Calculated properties

With r2SCAN+rVV10, we obtain for Zr2Y3N4 (space group P-3m1) a net magnetic moment of 0.00 μB per formula unit.

With HSE06, we obtain for Al10Zn4CaTe20 (space group I-4) a net magnetic moment of 0.00 μB per formula unit.

Calculations on NaAgZn4Sc2O8 (space group P63/mmc) with r²SCAN yield a net magnetic moment of 0.00 μB per formula unit.

Calculations on RuCa2Na3O6 (space group C2/m) with r²SCAN yield a net magnetic moment of 0.00 μB per formula unit.

Calculations on Al2Cu2Si3P7 (space group C2) with r²SCAN yield a net magnetic moment of 0.00 μB per formula unit.

Calculations on LaCo3As3 (space group P63/mmc) with PBE yield a net magnetic moment of 0.00 μB per formula unit.

With r2SCAN+rVV10, we obtain for BeNaP (space group P2_13) a net magnetic moment of 0.00 μB per formula unit.

Calculations on Mn2CrGeS6 (space group R3) with GAM yield a net magnetic moment of 10.67 μB per formula unit.

With HSE06, we obtain for Ba2LaTaO6 (space group P21/c) a net magnetic moment of 0.00 μB per formula unit.

Calculations on Re4B5 (space group P6_3/mmc) with r²SCAN yield a net magnetic moment of 0.00 μB per formula unit.

With HSE06+D3, we obtain for ScZn2O2N (space group P-3m1) a net magnetic moment of 0.00 μB per formula unit.

Calculations on Ru8Ba7O32 (space group P-4) with r²SCAN (remark: the magnetic order is undecided) yield a net magnetic moment of 2.00 μB per formula unit.

Calculations on Cr3Si-type triniobium aluminide with r2SCANh yield a net magnetic moment of 0.00 μB per formula unit.

Calculations on Co3W2NbTa (space group P6/mmm) with r²SCAN yield a net magnetic moment of 0.00 μB per formula unit.

Calculations on NiCo2B (space group Pnma) with r²SCAN yield a net magnetic moment of 3.3 μB per formula unit.

With LDA, we obtain for α-manganese(II) sulfide (space group Fm-3m) (remark: not the ground state) a net magnetic moment of 4.18 μB per formula unit.